r2SCAN run on AuCu₂Hf₃ (P4mm, #99) finished: mean Bader charge (Hf) = 1.07 e, mean Bader charge (Cu) = -0.86 e, mean Bader charge (Au) = -1.22 e
r2SCAN+rVV10 run on CH₆Cl₃HgN (P3₂, #145) finished: mean Bader charge (N) = -1.12 e, mean Bader charge (H) = 0.28 e, mean Bader charge (Hg) = 0.90 e, mean Bader charge (C) = 0.26 e, mean Bader charge (Cl) = -0.57 e
r2SCAN run on half-Heusler PbNiTi finished: mean Bader charge (Ti) = 1.38 e, mean Bader charge (Ni) = -0.93 e, mean Bader charge (Pb) = -0.45 e
r2SCAN+rVV10 run on AuCsS₃ (C2/c, #15) finished: mean Bader charge (Cs) = 0.84 e, mean Bader charge (Au) = 0.04 e, mean Bader charge (S) = -0.29 e